First-principles data

NaCuC2 in P4/mmm (-1% biaxial strain in the (110) plane) was studied in r2SCAN+D4, where its cell volume per atom equals 16.5 Å^3/atom.